Simulation summary

Calculations on Al2Pt2Ni2MnTi (space group P-4m2) with DFT (r2SCAN) yield a volumetric mass density of 10.1 g/cm³.
Calculations on Co5Ir2 (space group R-3m) (+2.25% (0001) biaxial strain, out-of-plane dimension fixed) with PBEsol+DMFT yield a largest local d moment surviving at long times in the paramagnet of 0.954 μB, a largest unscreened (instantaneous) d-shell local moment of 1.682 μB and a quasiparticle mass renormalisation of 2.173.
With DFT (r2SCAN), we obtain for antiferroelectric WMgPb2O6 a K_0 of 99 GPa.
With DFT (r2SCAN), we obtain for CuDyS2 (space group R-3m) a volumetric mass density of 4.76 g/cm³ and an energy above the lowest-energy combination of other phases of 99 meV/atom.
With DFT (r2SCAN), we obtain for a-HfO2 covered by VSi3 (remark: a learned potential made the glass; this method failed a lab check: effective work function on HfO₂) a gate electrode EWF of 4.010 eV.
Calculations on Co3O4 (space group Fd-3m) with r²SCAN+U+rVV10 yield a volumetric mass density of 6.10 g/cm³. As measured, Co3O4 (Fd-3m) has a density of 6.11 g/cm³ (spinel, X-ray density).
Calculations on the (10-14) surface of Cr2Mo3O12 (space group R-3c) (on: cation) with r²SCAN+U yield an E_ads(H2O) on a metal or metalloid ion of -1.52 eV, an E_ads(NH3) on a metal or metalloid ion of -1.75 eV and a ΔΔE_ads(H2O − NH3) at a metal/metalloid ion site of 0.23 eV.
With DFT (r2SCAN), we obtain for CrCu3S4 (space group P-43m) (calculated at 300 K) (remark: metallic, and in good metals electrons carry most of the heat; the lattice part leaves out scattering by electrons, so may be too high) a lattice thermal conductivity of 8.9 W/(m K), a monoisotopic lattice thermal conductivity of 9.0 W/(m K), a lattice thermal conductivity at a grain size of 100 nm of 3.5 W/(m K), a lattice heat diffusivity of 4.7 mm²/s, a volumetric specific heat at constant volume of 1.90 MJ/(m³ K) and a C_v-weighted anharmonic phonon linewidth as % of frequency of 1.6.
Calculations on yttrium iodide (0001) (R-3) covered by molybdenum ditelluride (0001) (P63/mmc) with r²SCAN+rVV10 yield an interface separation energy of 0.21 J m⁻², a shortest interatomic distance across the interface of 3.94 Å and a dipole-induced potential shift at the interface of 0.08 eV.
Calculations on Cu7As (space group Pmmn) with r²SCAN+rVV10 yield a Cu-3d N(E_F) per eV per Cu atom of 0.10, an As-4s N(E_F) per eV per As atom of 0.029 and an As-4p N(E_F) per eV per As atom of 0.46.
Calculations on HgKCs2Cl5 (space group Cmc21) with r²SCAN+rVV10 yield a volume of 32.9 Å3/atom.
Calculations on holes in Cd4Al6MoO16 (space group I-43m) with r²SCAN+SOC (remark: The holes are so heavy that they may hop rather than move in bands, which the calculation assumes) yield a Seebeck coefficient at 600 K and a carrier concentration of 1e+18 cm⁻³ of 832 uV/K, a Seebeck coefficient at 600 K and a carrier concentration of 1e+19 cm⁻³ of 634 uV/K, a Seebeck coefficient at 600 K and a carrier concentration of 1e+20 cm⁻³ of 436 uV/K and a Seebeck coefficient at 600 K and a carrier concentration of 1e+21 cm⁻³ of 238 uV/K.